First-principles data

| Formula | Space group | Functional | avg. spin mag. moment per Co (own + induced) [μ_B] |
|---|---|---|---|
| Li2SrCoO4 | I-42m | r²SCAN+U | 5 |